Calculated properties

At the HSE06+SOC level, electrons in CdBeS2 (Pmc21) shows a thermoelectric power at 600 K and a carrier density of 1e+18 cm⁻³ of -412 μV/K, a thermoelectric power at 600 K and a carrier density of 1e+19 cm⁻³ of -221 μV/K and a thermoelectric power at 600 K and a carrier density of 1e+20 cm⁻³ of -75 μV/K.
According to r2SCAN+SOC, hole-type charge carriers in orthorhombic thallium fluoride (TlF) (Pbcm) has a thermoelectric power at 600 K and a carrier density of 1e+18 cm⁻³ of 831 μV/K, a thermoelectric power at 600 K and a carrier density of 1e+19 cm⁻³ of 632 μV/K, a thermoelectric power at 600 K and a carrier density of 1e+20 cm⁻³ of 435 μV/K and a thermoelectric power at 600 K and a carrier density of 1e+21 cm⁻³ of 242 μV/K.
At the r2SCAN+SOC level, electron transport in tetragonal ordered HgTe0.5Se0.25S0.25 (I-42m) (remark: The undoped crystal's own electrons and holes change the coefficient by 10 μV/K or more up to 10¹⁸ per cm³ at 300 K, up to 10¹⁹ at 600 K and up to 10¹⁹ at 900 K, and the second set's often at heavier doping and lower temperature too. Those values hang on the gap, and on giving electrons and holes the same relaxation time. r2SCAN usually makes a gap too narrow. HSE06 gives these bands no gap) shows a thermoelectric power at 600 K and a carrier density of 1e+18 cm⁻³ of -51 μV/K, a thermoelectric power at 600 K and a carrier density of 1e+19 cm⁻³ of -86 μV/K and a thermoelectric power at 600 K and a carrier density of 1e+20 cm⁻³ of -54 μV/K.
At the HSE06+SOC level, hole-type charge carriers in trigonal BaZrTeO6 (P-31c) shows a thermoelectric power at 600 K and a carrier density of 1e+18 cm⁻³ of 766 μV/K, a thermoelectric power at 600 K and a carrier density of 1e+19 cm⁻³ of 567 μV/K, a thermoelectric power at 600 K and a carrier density of 1e+20 cm⁻³ of 370 μV/K and a thermoelectric power at 600 K and a carrier density of 1e+21 cm⁻³ of 176 μV/K.